Ca$_5$PdZn$_4$ (#123) by r2SCAN meta-GGA -> position of the reflectivity dip 480 nm, reflectance at the dip minimum 47 %
SrPt$_2$InSi (#129) by r2SCAN meta-GGA -> position of the reflectivity dip 550 nm, reflectance at the dip minimum 56 %
HfPd$_3$Zn$_2$ (#164) by r2SCAN meta-GGA -> position of the reflectivity dip 400 nm, reflectance at the dip minimum 36 %
Rh$_7$Pt$_2$ (#162) by r2SCAN meta-GGA -> position of the reflectivity dip 400 nm, reflectance at the dip minimum 74 %